DFT results

compound	space group	system	theory	result
RbMo3S3	P6_3/m, hexagonal	-	DFT-r2SCAN	lowest plasma energy ħω_p over all polarisations 0.02 eV; solar-weighted absorptance of a planar surface 66 %; LSPR quality factor −ε′/ε″ (λ = 633 nm) 0.00; R(633 nm) 33 %; T_vis (daylight, 10 nm thick film) 49 %; polarised reflectance contrast ΔR at 633 nm 8 points
TlBa2BiO6	Fm-3m, cubic	wavelength: 633, thickness: 200	DFT-PBEsol	lowest plasma energy ħω_p over all polarisations 1.58 eV; R(633 nm) 18 %; LSPR quality factor −ε′/ε″ (λ = 633 nm) 0.00; L* 49; CIELAB a* 0.00; b* (yellowness/blueness) 0.00
Li4Au2InSn	I-42d	-	DFT-r2SCAN	lowest plasma energy ħω_p over all polarisations 6.02 eV; solar-weighted absorptance of a planar surface 24 %; LSPR quality factor −ε′/ε″ (λ = 633 nm) 3.43; R(633 nm) 86 %; T_vis (daylight, 10 nm thick film) 69 %; polarised reflectance contrast ΔR at 633 nm 2 points
PmPd6Bi	Fm-3m, cubic	wavelength: 633, thickness: 10	DFT-PBEsol	lowest plasma energy ħω_p over all polarisations 3.28 eV; R(633 nm) 48 %; LSPR quality factor −ε′/ε″ (λ = 633 nm) 0.00; L* 75; CIELAB a* 2; b* (yellowness/blueness) -3